Simulation summary

When the junction between InxAl1−xN (x = 0.25) and AlxGa1−xN (x = 0.3125) on GaN(0001) is calculated with HSE06 with spin–orbit coupling, the calculated energy gap of In0.25Al0.75N is 3.569 eV and the calculated energy gap of Al0.3125Ga0.6875N is 3.795 eV.